| Formula | Space group | Method | Result |
|---|---|---|---|
| NbMoSn2S8 | C2/m | DFT-PBEsol | conventional cell volume (Z = 2) 528.0 Å³ |
| bcc lithium | - | DFT-r2SCAN | unit cell volume 42.09 Å³; number of atoms in the cell 2 |
| Cd₄S₃Se | P3m1 | PET-OMAD-S (machine-learned potential) | cell volume V 204.5 Å³; number of formula units Z 1 |
| Pb₂WO₅ | C2/c | MACE-MPA-0 (machine-learned potential) | unit cell volume 512.3 Å³; number of formula units Z 4 |
| ScTaB₄ | Immm | DFT-r2SCAN | unit cell volume (Z = 2) 112.3 Å³ |
| Sr2HfTe4 | Pbam | MACE-MPA-0 (machine-learned potential) | cell volume 496.7 Å³; number of atoms in the cell 14 |
| Ti₃Ag | Pm3̄n | DFT-r2SCAN | unit cell volume 133.9 Å³; number of atoms in the cell 8 |
| In₃Al₂GaP₆ | C2/m | DFT-PBEsol | unit cell volume 437.0 Å³; number of formula units Z 2 |
| Cd₄MgTe₅ | I4̄m2 | PET-OMAD-S (machine-learned potential) | volume of the unit cell 681.4 Å³; number of formula units Z 2 |
| NbCuB | P6̄2m | DFT-PBEsol | conventional cell volume 100.7 Å³; number of formula units Z 3 |
| RuIn2 | P4/mmm | DFT (LDA) | unit-cell volume 60.62 Å³; number of atoms in the cell 3 |
| CsRbPdCuCl6 | I-4m2 | SevenNet-l3i5 (machine-learned potential) | volume of the conventional unit cell (Z = 2) 552.7 Å³ |
| Cu₂PtO₅ | C2/c | DFT-r2SCAN | unit cell volume (Z = 4) 327.7 Å³; volume per atom 10.24 Å³ |
| La3Pt3In8 | C2/m | DFT-r2SCAN | cell volume V 666.4 Å³; number of atoms in the cell 28; volume per atom 23.80 Å³ |
| RhRu6 | C2/m | DFT-r2SCAN | unit-cell volume 190.0 Å³; number of atoms in the cell 14 |
| Mn₅FeIr₂ | P4/mmm | DFT-r2SCAN | volume of the conventional unit cell (8 atoms) 108.6 Å³ |
| Mg₂B₂O | R3̄m | DFT (LDA) | volume of the conventional unit cell (hexagonal axes, 15 atoms) 138.5 Å³ |
| Sc₂MoN | P4mm | DFT-r2SCAN | volume of the unit cell 1230 Å³; number of atoms in the cell 80 |
| BeNiF₅ | P4/n | DFT-r2SCAN | cell volume V (Z = 2) 140.7 Å³ |
| Na₂La₂Ti₃O₁₀ | I4/mmm | DFT-r2SCAN | cell volume (Z = 2) 421.9 Å³ |
| CoRuP | P4/nmm | DFT-r2SCAN | cell volume V 70.98 Å³; number of formula units Z 2 |
| HfTaMoSi6 | P2 | MACE-MPA-0 (machine-learned potential) | unit cell volume (9 atoms) 132.1 Å³ |
| SrBi₂NiSe₅ | Pnma | DFT-r2SCAN | volume of the conventional unit cell (Z = 4) 950.0 Å³; volume per atom 26.39 Å³ |
| Ta₃Nb₃As₃Sb₂P | C2 | r2SCANh | cell volume V (24 atoms) 438.9 Å³; volume per atom 18.29 Å³ |